First-principles data

crystal & space group & functional & result \\
\hline
Zr3Ta3FeGa2 & #189 & r²SCAN & ε″ (interband, 0.5 eV) 49; ε″ (interband, 0.75 eV) 40; ε″ (interband, 1 eV) 36; ε″ (interband, 1.25 eV) 23; ε″ (interband, 1.5 eV) 25; ε″ (interband, 2 eV) 17 \\
LaPt3B & #74 & r²SCAN & ε″ (interband, 3 eV) 14; ε″ (interband, 5 eV) 7.9 \\
Ir4AlB3 & #47 & r²SCAN & ε″ (interband, 3 eV) 15; ε″ (interband, 5 eV) 11 \\
Au4InSb & #8 & r²SCAN & ε″ (interband, 0.5 eV) 51; ε″ (interband, 0.75 eV) 40; ε″ (interband, 1 eV) 45; ε″ (interband, 1.25 eV) 55; ε″ (interband, 1.5 eV) 37; ε″ (interband, 2 eV) 20 \\
RhIr2Al8 & #71 & r²SCAN & ε″ (interband, 3 eV) 16; ε″ (interband, 5 eV) 12 \\
HfCrAl5 & #123 & r²SCAN & ε″ (interband, 3 eV) 17; ε″ (interband, 5 eV) 11 \\
LaCuSi & #109 & r²SCAN & ε″ (interband, 0.5 eV) 27; ε″ (interband, 0.75 eV) 36; ε″ (interband, 1 eV) 39; ε″ (interband, 1.25 eV) 30; ε″ (interband, 1.5 eV) 17; ε″ (interband, 2 eV) 14 \\
hollandite-type RbCr4O8 & - & r2SCAN+U & ε″ (interband, 3 eV) 0.61; ε″ (interband, 5 eV) 6.9 \\
CaAg2In & #225 & r²SCAN & ε″ (interband, 0.5 eV) 37; ε″ (interband, 0.75 eV) 25; ε″ (interband, 1 eV) 22; ε″ (interband, 1.25 eV) 22; ε″ (interband, 1.5 eV) 24; ε″ (interband, 2 eV) 11 \\
La3Au2Al7 & #166 & r²SCAN & ε″ (interband, 3 eV) 15; ε″ (interband, 5 eV) 8.1 \\
V9Cu & #65 & r²SCAN & ε″ (interband, 3 eV) 22; ε″ (interband, 5 eV) 8.2 \\
MgGa5 & #65 & r²SCAN & ε″ (interband, 3 eV) 6.1; ε″ (interband, 5 eV) 1.2 \\